DFT results

the orthorhombic BaTiO3(010)/cubic AlAs(110) interface was studied in r²SCAN+rVV10 with HSE06 band edges, where its valence band offset E_v(BaTiO3) − E_v(AlAs) equals -3.42 eV and its conduction band offset E_c(BaTiO3) − E_c(AlAs) equals -1.88 eV. In0.25Al0.625Ga0.125N/GaN on GaN(0001) was studied in HSE06 + spin-orbit coupling, where its calculated E_g(In0.25Al0.625Ga0.125N) equals 3.34 eV and its calculated E_g(GaN) equals 3.22 eV. Within DFT (r2SCAN), CaCrNiAs2(103) surface (space group I-4m2) (Cr-terminated, with As beneath and, on the other side, Ni-terminated, with As beneath) is found to have a γ_avg of 0.67 J/m2 and an azimuthally averaged mean surface stress (tensile > 0) of 0.7 N/m. SiSb (space group P-6m2) was studied in AFQMC on cohesion (against r²SCAN), where its change in cohesive energy on going from DFT to auxiliary-field QMC equals 0.15 eV atom⁻¹.